Calculated properties

Task: estimate the HSE03 result for ω-Nb (P6/mmm).
Answer: unit-cell volume (3 atoms) 54.63 Å³

Q: What does vdW-DF-C09 give for hexagonal SiGe (P6<sub>3</sub>/mmc)?
A: The conventional cell volume is 73.28 Å³ and the number of formula units Z is 2.